{"formula": "SrVF6", "sg": "Fm-3m", "xc": "r2SCAN", "cell volume V [Å³]": 617.8, "number of formula units Z": 4, "volume per atom [Å³]": 19.31}
{"formula": "monoclinic Cd4ZnSe2S2Te", "sg": "C2, no. 5", "xc": "Stillinger-Weber (force field)", "cell volume V [Å³]": 1062, "number of formula units Z": 4}